Ba(O2)2 (#15); r²SCAN; computed energy gap Eg in the insulating spin channel 4.67 eV